crystal & space group & method & result \\
\hline
RbAuI3 & C2/m & PBE0 & unit-cell volume (Z = 4) 895.2 Å³ \\
ScZr2N3 & Immm & r2SCAN & volume of the unit cell (12 atoms) 141.8 Å³; volume per atom 11.81 Å³ \\